DFT results

rhombohedral SrPbF6 (R-3), +2.25% shear deformation between [1-100] and [11-20] / HSE06+BSE / binding energy of the lowest direct exciton: 3.323 eV / energy of the lowest bright exciton: 3.413 eV / refractive index at 589 nm with excitons: 1.529
YSi (P21/m) / AM05 / density of states within about 0.4 eV of the Fermi level: 0.547 states/eV per atom
monoclinic Sr8Ag2P (C2/m) / r2SCAN+rVV10 / formation energy: -0.30 eV/atom
triclinic CaBr4 (P-1) / r2SCAN+rVV10 / electron mass (at 8° from [11−1]): 0.31 m_e / electron mass (at 8° from [1−10]): 6.7 m_e / electron mass (at 7° from [101]): 20 m_e
tetragonal Sr2LaY (P4mm) / DFT (r2SCAN) / absorption of a small sphere in water (400 to 700 nm): 34 μm²/μm³ / absorption of a small sphere in water (700 to 1350 nm): 6.4 μm²/μm³
monoclinic SrV2O6 (C2/m), F_O defect, most favourable growth environment for this defect, position 4i, (x, y, z) = (0.32, 0, 0.85) / r2SCAN with HSE06 band edges (remark: The perfect crystal gains by a distortion that a defect or a carrier set off in another calculation, so it is probably unstable at 0 K, and these numbers are for the undistorted form) / formation energy with Fermi level at valence band top (charge +1): -2.41 eV / formation energy with Fermi level at valence band top (charge 0): 0.07 eV
La3ZnAl2 (P4/mmm) / DFT (r2SCAN) / interband ε2 (0.5 eV): 35 / interband ε2 (0.75 eV): 22 / interband ε2 (1 eV): 33 / interband ε2 (1.25 eV): 41 / interband ε2 (1.5 eV): 37 / interband ε2 (2 eV): 23
cubic Y3Ni4Ga4 (I-43m) / DFT (r2SCAN) / field gradient Vzz (Y): -12.4 ×10²¹ V/m² / field gradient's asymmetry (Y): 0.00 / field gradient Vzz (Ni): -1.04 ×10²¹ V/m² / field gradient's asymmetry (Ni): 0.00 / quadrupole coupling size (Ni): 4.08 MHz / highest NQR line (Ni): 2.04 MHz